Computed values

compound  symmetry  method  result
NbRu2Ir  Fm-3m  SevenNet-0 (machine-learned potential)  unit-cell volume (16 atoms) 237.9 Å³
YScAg4  C2/m  r2SCAN  unit-cell volume 238.9 Å³; number of formula units Z 2; volume per atom 19.91 Å³
BaCu2GeSe4  P3121  r²SCANh  unit-cell volume 599.5 Å³; number of formula units Z 3
Na2Tl2B10O17  C2/c  r2SCAN  unit-cell volume (Z = 4) 1488 Å³